DFT results

formula & symmetry & functional & result \\
\hline
monoclinic Sc$_2$Cr$_4$Cu$_3$C$_3$ & No. 15 & DFT-r2SCAN & energy above the ground-state hull 65 meV per atom; cohesive energy E$_c$ 4.90 eV atom⁻¹; DOS(E$_F$) 0.44 per eV per atom; bare Sommerfeld coefficient 12.4 mJ/(mol K²); density 6.07 g/cc \\
LaAg2Al & P63/mmc & DFT-r2SCAN & energy above the ground-state hull 73 meV per atom; cohesive energy E$_c$ 3.61 eV atom⁻¹; DOS(E$_F$) 1.01 per eV per atom; bare Sommerfeld coefficient 9.56 mJ/(mol K²); density 6.88 g/cc \\
orthorhombic Ba$_2$SnBiSb & No. 59 & r2SCAN+rVV10 & energy above the ground-state hull 46 meV per atom; cohesive energy E$_c$ 3.56 eV atom⁻¹; DOS(E$_F$) 0.40 per eV per atom; bare Sommerfeld coefficient 4.70 mJ/(mol K²); density 6.55 g/cc; SOC-corrected formation energy -0.919 eV atom⁻¹ \\
tetragonal SrCaB$_{12}$ & No. 123 & DFT-r2SCAN & energy above the ground-state hull 0.0 meV per atom; cohesive energy E$_c$ 6.09 eV atom⁻¹; DOS(E$_F$) 0.012 per eV per atom; bare Sommerfeld coefficient 0.4 mJ/(mol K²); density 2.96 g/cc \\
tetragonal Mg$_2$PdGa$_8$ & No. 123 & DFT-r2SCAN & energy above the ground-state hull 78 meV per atom; cohesive energy E$_c$ 2.89 eV atom⁻¹; DOS(E$_F$) 0.33 per eV per atom; bare Sommerfeld coefficient 8.7 mJ/(mol K²); density 6.11 g/cc \\
Sr2ZnSn3 & P63/mmc & DFT-r2SCAN & energy above the ground-state hull 0.0 meV per atom; cohesive energy E$_c$ 3.09 eV atom⁻¹; DOS(E$_F$) 0.07 per eV per atom; bare Sommerfeld coefficient 1.02 mJ/(mol K²); density 5.42 g/cc; SOC-corrected formation energy -0.617 eV atom⁻¹ \\
TiNi3Ge2 & P63/mmc & DFT-r2SCAN & energy above the ground-state hull 81 meV per atom; cohesive energy E$_c$ 4.82 eV atom⁻¹; DOS(E$_F$) 0.68 per eV per atom; bare Sommerfeld coefficient 9.60 mJ/(mol K²); density 8.14 g/cc \\
orthorhombic Sc$_6$Sn$_5$ & No. 72 & DFT-r2SCAN & energy above the ground-state hull 0.0 meV per atom; cohesive energy E$_c$ 4.41 eV atom⁻¹; DOS(E$_F$) 0.66 per eV per atom; bare Sommerfeld coefficient 17.1 mJ/(mol K²); density 5.58 g/cc; SOC-corrected formation energy -0.730 eV atom⁻¹ \\